{"compound": "Ti7WCo16Ge8", "space_group": "Fm-3m, no. 225", "method": "r²SCAN", "net magnetic moment [μB/atom]": 0.56}
{"compound": "P2Se", "space_group": "P21/m", "system": "Si substituting for P (next to 3 P), 1 in 16", "method": "r2SCAN+D3(BJ)", "substitution energy [eV]": 0.75}
{"compound": "tetragonal tungsten bronze K2CeTa5O15", "method": "r2SCAN+U", "theoretical least direct gap [eV]": 1.33, "theoretical band gap with spin-orbit coupling [eV]": 1.19, "experiment": "K2CeTa5O15 (phase not stated): optical gap = 2.3 eV"}
{"compound": "Ba2TiPdO6", "space_group": "Fm-3m, no. 225", "method": "r²SCAN", "lowest optical phonon at the zone centre (negative if imaginary) [cm⁻¹]": 133.1, "mean lattice thermal conductivity at 300 K [W/(m K)]": 5.890, "mean lattice thermal conductivity at 300 K with a single isotope of each element [W/(m K)]": 5.925}
{"compound": "V2Ir9Pt", "space_group": "P4/mmm, no. 123", "method": "r²SCAN", "elastic constant (C11) [GPa]": 552, "elastic constant (C12) [GPa]": 248, "elastic constant (C13) [GPa]": 236, "elastic constant (C33) [GPa]": 561, "elastic constant (C44) [GPa]": 236, "elastic constant (C66) [GPa]": 276}
{"compound": "NiIr3Sb12", "space_group": "R-3", "method": "r²SCAN", "bulk modulus [GPa]": 99}
{"compound": "ordered Sr0.5Ca0.5Co2Ge2", "space_group": "Cmmm, no. 65", "method": "HSEsol", "density of states within about 0.2 eV of the Fermi level [states/eV per atom]": 0.217}
{"compound": "Ag2AlBiO4", "space_group": "P2/m", "method": "HSE06", "theoretical smallest direct gap [eV]": 2.691}
{"compound": "Yb5Ge4", "space_group": "Pnma", "method": "r²SCAN", "mean Bader charge (Yb) [e]": 1.37, "mean Bader charge (Ge) [e]": -1.71}
{"compound": "Sn2As2Te5", "space_group": "P-3m1, no. 164", "system": "under biaxial strain of +2% in the (0001) plane, other dimensions fixed", "method": "rVV10", "lowest optical phonon at the zone centre (negative if imaginary) [cm⁻¹]": -56.29}
{"compound": "Cu7ZnAl4", "space_group": "P-1, no. 2", "method": "r²SCAN", "mean Bader charge (Cu) [e]": -0.75, "mean Bader charge (Zn) [e]": -0.13, "mean Bader charge (Al) [e]": 1.35}
{"compound": "TaCr2(110) slab", "space_group": "Fd-3m, no. 227", "system": "half a plane of Cr termination above TaCr", "method": "r²SCAN", "work function [eV]": 4.38}
{"compound": "ZnIn2Ga9", "space_group": "P4/mmm", "method": "r²SCAN", "states at the Fermi level per eV per atom of its element (Zn 3d)": 0.014, "states at the Fermi level per eV per atom of its element (In 5s)": 0.11, "states at the Fermi level per eV per atom of its element (In 5p)": 0.28, "states at the Fermi level per eV per atom of its element (Ga 4s)": 0.092, "states at the Fermi level per eV per atom of its element (Ga 4p)": 0.32}
{"compound": "CuMg3O4", "space_group": "Cmmm", "method": "r²SCAN", "formation energy [eV/atom]": -2.36}
{"compound": "YNi3Au2", "space_group": "P6/mmm", "system": "on the lattice of YNi3Cu2", "method": "r²SCAN", "lowest optical phonon at the zone centre (negative if imaginary) [cm⁻¹]": 11.91}
{"compound": "monoclinic Cr3S4", "method": "r²SCAN", "net magnetic moment [μB/atom]": 0.00}
{"compound": "CsMgZn3As3", "space_group": "Pmm2, no. 25", "method": "PET-OMAD-S (machine-learned potential)", "formation energy [eV/atom]": -0.38}
{"compound": "indium phosphide (110) [F-43m] on a calcium orthostannate (010) [Pbam] substrate", "method": "r2SCAN+rVV10", "work of separation [J/m²]": 1.55, "shortest distance across [Å]": 2.14, "interface dipole [eV]": -0.183}
{"compound": "MgZnNI", "space_group": "Pnma", "system": "at 600 K", "method": "r²SCAN", "lattice thermal conductivity [W/(m K)]": 1.4, "isotopically pure lattice thermal conductivity [W/(m K)]": 1.4, "lattice thermal conductivity in 100 nm grains [W/(m K)]": 1.3, "lattice thermal diffusivity [mm²/s]": 0.75, "isochoric heat capacity [MJ/(m³ K)]": 1.89, "heat capacity weighted anharmonic linewidth percent of frequency": 6.3}
{"compound": "CaIr2P2", "space_group": "P3221", "method": "r²SCAN", "hole Frohlich coupling": 0.233, "hole polaron binding [meV]": 6.8, "hole polaron mass [m_e]": 0.73, "mean longitudinal polar phonon [meV]": 29}
{"compound": "C18H14N4O2S", "space_group": "P-1, no. 2", "method": "r2SCAN+rVV10", "energy above hull [meV/atom]": 318, "cohesive energy [eV/atom]": 5.11, "density [g/cm³]": 1.51}
{"compound": "ordered Sr0.5Ca0.5TiO3", "space_group": "Pmc21, no. 26", "method": "r²SCAN", "shear modulus [GPa]": 91.6, "Young's modulus [GPa]": 230, "Poisson ratio": 0.26, "density [g/cm³]": 4.57, "hydrostatic bulk modulus [GPa]": 155, "universal anisotropy index": 0.34}
{"compound": "SrSnF6", "space_group": "R-3m", "method": "MACE-MPA-0 (machine-learned potential)", "volume [Å³/atom]": 14.7}
{"compound": "Pt2GaSn(001) slab", "space_group": "P21/m, no. 11", "system": "Sn termination above 2 Pt", "method": "r²SCAN", "outer atoms move out from slab middle (Sn) [Å]": -0.05}
{"compound": "hexagonal perovskite Ba3TmRu2O9", "method": "r2SCAN shifted to the HSE06 gap", "remark": "4f levels left out", "theoretical onset above band gap [eV]": 0.10, "onset of direct absorption at 10 per μm [eV]": 1.87, "direct absorption at 589 nm [per μm]": 3.3, "efficiency of an ideal solar cell 0.5 μm thick by direct absorption [%]": 26.5}
{"compound": "MnPd3Pt2", "space_group": "Cmmm", "method": "r²SCAN", "bulk modulus [GPa]": 197}
{"compound": "Cs6Ta5ReOCl4F30(010) slab", "space_group": "P1, no. 1", "method": "r2SCAN+rVV10", "surface energy [J/m2]": 0.12}
{"compound": "C3H6N10Se3", "space_group": "P1, no. 1", "system": "at a pressure of 2 GPa", "method": "HSE06+D3(BJ)", "theoretical smallest direct gap [eV]": 1.001}
{"compound": "ScCrB4", "space_group": "Pbam, no. 55", "method": "r²SCAN", "remark": "metallic, and in good metals electrons carry most of the heat", "bulk over shear modulus": 1.01, "longitudinal sound speed [km/s]": 10.8, "transverse sound speed [km/s]": 7.05, "mean sound speed [km/s]": 7.73, "Debye temperature [K]": 1107, "minimum lattice thermal conductivity [W/(m K)]": 3.2}
{"compound": "Ca2Al2Sn2O9", "space_group": "Pbcn, no. 60", "system": "Ca-site Sm", "method": "r2SCAN with HSE06 band edges", "remark": "further charges may be stable", "unpaired electrons outside 4f shells (charge +1)": 0.00, "unpaired electrons outside 4f shells (charge 0)": 1}
{"compound": "HgCd2S3", "space_group": "Cmc21, no. 36", "system": "Hg-site Nd", "method": "r2SCAN+rVV10 with HSE06 band edges", "remark": "4f levels left out", "transition level above valence band (+1/0) [eV]": 1.60, "transition level below conduction band (+1/0) [eV]": 0.01}
{"compound": "HfTi2O6", "space_group": "C2/m", "system": "holes", "method": "r2SCAN + spin-orbit coupling", "highest power factor over relaxation time (300 K) [×10¹⁰ W/(m K² s)]": 33, "highest power factor over relaxation time (600 K) [×10¹⁰ W/(m K² s)]": 56, "highest power factor over relaxation time (900 K) [×10¹⁰ W/(m K² s)]": 65}